DFT results

r2SCAN+U+rVV10 gives K2AgV2F14 (P21) a maximum on-site magnetic moment of 0.45 μB, a spontaneous magnetization of 0.00 T and an E(lowest non-FM order) − E(FM) of -73 meV per magnetic atom.
r2SCAN, from the optical spectrum predicts that Cu2IrO3 (#12) has a ħω_p (Drude) of 1.29 eV.